Computed values

r2SCAN meta-GGA predicts that CuAmSe2 (P3m1) has an average volume per atom of 24.0 A^3/atom.

r2SCAN+rVV10 gives HgAs2 (P-3m1) a G of 11.9 GPa, a Young's modulus (Y) of 31.2 GPa, a Poisson's ratio σ of 0.31, a density of 7.22 g/cm³, a modulus of hydrostatic compression of 22.3 GPa and a Ranganathan–Ostoja-Starzewski anisotropy index of 11.

r2SCAN meta-GGA predicts that LaRh2Bi2 (P2_1/m) has an electric field gradient V_zz at La of -3.95 ×10²¹ V/m², a quadrupole asymmetry parameter for lanthanum of 0.70, a size of the La NMR quadrupolar coupling C_Q of 19.7 MHz and a highest La NQR frequency of 4.00 MHz.

r2SCAN+rVV10 gives the (131) surface of Sr5CaTe6 (C2/m) (Sr5CaTe6-terminated, with Sr5CaTe6 beneath) a surface energy σ of 0.43 J m⁻².

r2SCAN+rVV10 predicts that Y4IrTe2Se (P2/m) has an average volume per atom of 26.9 A^3/atom.

r2SCAN+rVV10 gives C4H5CuN2S3 (P2_1/c) a theoretical bandgap energy of 1.92 eV.

r2SCAN meta-GGA gives NdNi4Si (Cmmm) a N_5d(E_F) of Nd in states/(eV·Nd atom) of 0.52, a N_3d(E_F) of Ni in states/(eV·Ni atom) of 0.57 and a N_3p(E_F) of Si in states/(eV·Si atom) of 0.38.

r2SCAN meta-GGA predicts that Sc2MgAu4Al (R-3m) has a N_3d(E_F) of Sc in states/(eV·Sc atom) of 0.88, a N_5d(E_F) of Au in states/(eV·Au atom) of 0.086 and a N_3p(E_F) of Al in states/(eV·Al atom) of 0.39.

PBEsol+DMFT predicts that Sr2PtNiO6 (R-3) (-1% biaxial strain in the (11-20) plane) has a max. long-lived d moment (PM state) of 0.216 μB and a largest instantaneous d-shell magnetic moment of 1.277 μB.

r2SCAN+rVV10 gives Cs6BaBr8 (R-3) a size of the Ba NMR quadrupolar coupling C_Q of 4.16 MHz and a highest Ba NQR frequency of 2.08 MHz.

r2SCAN meta-GGA gives Y2Ni2Ge3 (Cmcm) an Im ε_inter at ħω = 3 eV of 15 and an Im ε_inter at ħω = 5 eV of 11.

SCAN gives MnAlSbS (R3m) (remark: not the ground state) a magnetic moment per atom of 1.25 Bohr magnetons per atom.

r2SCAN+rVV10 predicts that Ag2GeTeS2 (Imm2) has a dE_g/dP of 28.6 meV/GPa, a theoretical band gap volume deformation potential of -1.62 eV, a theoretical derivative of the smallest direct gap with respect to ln V of -1.62 eV and a modulus of hydrostatic compression of 56.7 GPa.

HSE06 hybrid DFT gives CaICl2 (P-1) a theoretical bandgap energy of 2.03 eV.

r2SCAN+rVV10 shifted to the HSE06 gap gives CsEuCl3 (Pm-3m) a refractive index extrapolated to infinite wavelength of 1.66, a high-frequency dielectric constant ε_∞ of 2.75, a real refractive index (589 nm) of 1.70, a V_d of 17, an absorption threshold for vertical transitions at α = 1 μm⁻¹ of 3.12 eV and a theoretical absorption edge offset above E_g of 0.19 eV.

r2SCAN meta-GGA gives Cu3MoS4 (P-43m) an electric field gradient V_zz at Cu of -2.19 ×10²¹ V/m², a quadrupole asymmetry parameter for copper of 0.00, a size of the Cu NMR quadrupolar coupling C_Q of 11.6 MHz, a highest Cu NQR frequency of 5.82 MHz, an electric field gradient V_zz at Mo of 0.00 ×10²¹ V/m² and an electric field gradient V_zz at S of -0.76 ×10²¹ V/m².

AM05 predicts that Cs2IrClBr5 (I4mm) (remark: doubtful: the smearing may have much effect on the result) has a spin polarisation in the vicinity of the Fermi level of -31.44 % and a maximum site-projected spin moment of 0.638 μB.

r2SCAN meta-GGA predicts that Hg2P2O7·2H2O (P-1) has a B_0 of 41 GPa.

r2SCAN meta-GGA gives the (010) surface of CaTi2O5 (Pbam) (ending in half a plane of Ti2O2 over O, from the bulk band edges) a surface electron affinity χ of 4.82 eV.

r2SCAN with HSE06 band edges gives F(O) in scheelite-type calcium tungsten oxide (remark: further charges may be stable) a number of singly occupied orbitals in the +1 charge state of 0.00 and a number of singly occupied orbitals in the 0 charge state of 1.

MACE-MPA-0 (machine-learned potential) gives BeCd4S5 (I-4) (at 0.5 GPa) an average volume per atom of 23.0 A^3/atom.

r2SCAN meta-GGA predicts that Tl2ThU3O12 (R-3m) has an ab-plane hole mass of 2.4 m_e and a m_h* along c of 4.6 m_e.

r2SCAN meta-GGA predicts that Ni5In3Sn2 (Cmcm) has a minimum Ni–In interatomic distance of 2.58 Å and a minimum Ni–Sn interatomic distance of 2.58 Å.

r2SCAN meta-GGA gives Zr3PtP (Cmcm) an Im ε_inter at ħω = 0.5 eV of 54, an Im ε_inter at ħω = 0.75 eV of 50, an Im ε_inter at ħω = 1 eV of 37, an Im ε_inter at ħω = 1.25 eV of 34, an Im ε_inter at ħω = 1.5 eV of 31 and an Im ε_inter at ħω = 2 eV of 20.